Simulation summary

DFT (r2SCAN) predicts that LiBaAgVSe4 (I-4, #82) has a unit-cell volume of 419.4 Å³ and a number of atoms in the cell of 16.
rev-vdW-DF2 predicts that BaSbO2Cl (Cmcm, #63) has a unit-cell volume (20 atoms) of 416.8 Å³.
MACE-MPA-0+D3(BJ) (machine-learned potential) predicts that anatase TiO2 (I41/amd, #141) has a unit-cell volume (Z = 4) of 139.0 Å³.
PET-MAD-S 1.6 (machine-learned potential) predicts that In6P5Sb (C222, #21) has a unit-cell volume (24 atoms) of 650.1 Å³.
PET-MAD-S 1.6+D3(BJ) (machine-learned potential) gives CuAu-ordered AlGaN2 a unit-cell volume of 43.22 Å³ and a number of formula units Z of 1.
hybrid DFT (HSE06) predicts that Ba2SbSnP (P21/m) has a unit-cell volume (Z = 2) of 378.2 Å³.
DFT (PBEsol) gives CaGeO3 perovskite (Pnma) a unit-cell volume (20 atoms) of 208.0 Å³ and a volume per atom of 10.40 Å³.
PET-OMAD-S (machine-learned potential) predicts that In4Ga2P3As3 (Cm, #8) has a unit-cell volume of 597.8 Å³ and a number of atoms in the cell of 24.
DFT (r2SCAN) gives CuAu-ordered GaAlAs2 a unit-cell volume of 91.70 Å³, a number of formula units Z of 1 and a volume per atom of 22.93 Å³.
DFT (PBEsol) gives MgCd2O3 (Immm, #71) a unit-cell volume (Z = 2) of 142.9 Å³.
PET-OMat-S (machine-learned potential) gives Ca4Au4Bi3As (Imm2, #44) a unit-cell volume (Z = 2) of 628.4 Å³.
DFT (r2SCAN) predicts that SrPt (Pnma, #62) has a unit-cell volume (Z = 4) of 211.4 Å³ and a volume per atom of 26.42 Å³.
hybrid DFT (HSE06) predicts that InGeO2N (C2/m, #12) has a unit-cell volume (20 atoms) of 240.4 Å³ and a volume per atom of 12.02 Å³.
DFT (r2SCAN) predicts that TiVCr2N4 (Pm, #6) has a unit-cell volume (24 atoms) of 220.8 Å³ and a volume per atom of 9.201 Å³.
DFT (LDA) gives IrSi2 (Fm-3m, #225) a unit-cell volume of 180.6 Å³ and a number of atoms in the cell of 12.
DFT (r2SCAN) predicts that TiZn5 (Cmmm, #65) has a unit-cell volume (12 atoms) of 173.2 Å³ and a volume per atom of 14.43 Å³.
MACE-MPA-0 (machine-learned potential) gives Sr2ZrPbO6 (P4/mmm, #123) a unit-cell volume (Z = 1) of 152.3 Å³.
DFT (PBEsol) predicts that NbZrTi2Si4 (Pmmm, #47) has a unit-cell volume of 122.7 Å³, a number of formula units Z of 1 and a volume per atom of 15.33 Å³.
DFT (r2SCAN) gives CaZn (Cmcm, #63) a unit-cell volume of 209.0 Å³, a number of atoms in the cell of 8 and a volume per atom of 26.12 Å³.
DFT (PBEsol) gives NaZr2Se3 (P-6m2, #187) a unit-cell volume (Z = 1) of 125.8 Å³.
SevenNet-l3i5 (machine-learned potential) gives Nb2Fe3Ni4 (C2/m, #12) a unit-cell volume (Z = 2) of 225.6 Å³ and a volume per atom of 12.53 Å³.
SG4 predicts that Ag7Cu (Fm-3m, #225) has a unit-cell volume (Z = 4) of 514.3 Å³ and a volume per atom of 16.07 Å³.
DFT (PBE) gives CdHgCu4Si2Se8 (Pm, #6) a unit-cell volume of 381.0 Å³, a number of formula units Z of 1 and a volume per atom of 23.82 Å³.
DFT (LDA) gives Mo4Ir (I4/m, #87) a unit-cell volume of 149.4 Å³ and a number of atoms in the cell of 10.
PBE+U gives Sr8V4O17 (Imm2, #44) a unit-cell volume of 921.0 Å³ and a number of formula units Z of 2.
r2SCAN+rVV10 predicts that AgAuAs2Te2 (Cc, #9) has a unit-cell volume (24 atoms) of 614.2 Å³ and a volume per atom of 25.59 Å³.
hybrid DFT (HSE06) gives AlGeO3 (P-31m, #162) a unit-cell volume of 116.4 Å³ and a number of atoms in the cell of 10.
r2SCAN+rVV10 gives CsLa2AgTe4 (Cmcm, #63) a unit-cell volume (32 atoms) of 1191 Å³.
DFT (r2SCAN) gives Ti2Ta3Nb3 (Immm, #71) a unit-cell volume of 285.2 Å³, a number of formula units Z of 2 and a volume per atom of 17.83 Å³.
DFT (PBEsol) predicts that Cs2PbCdBrCl5 (Pmmm, #47) has a unit-cell volume of 326.4 Å³ and a number of formula units Z of 1.
DFT (r2SCAN) gives Li2Nd2Ge3 (Cmcm, #63) a unit-cell volume of 576.0 Å³ and a number of atoms in the cell of 28.
hybrid DFT (HSE06) gives Ge3Sn6C (R3m, #160) a unit-cell volume (hexagonal axes, 30 atoms) of 821.3 Å³.